Computed values

Calculations on Ga₈BiAs₇ (gallium bismuth arsenide) (F4̄3m, no. 216) with r2SCAN meta-GGA yield a ρ of 5.63 g/cm³, a decomposition energy (negative if stable) of 37 meV/atom and a cohesive energy of the solid of 3.18 eV/atom.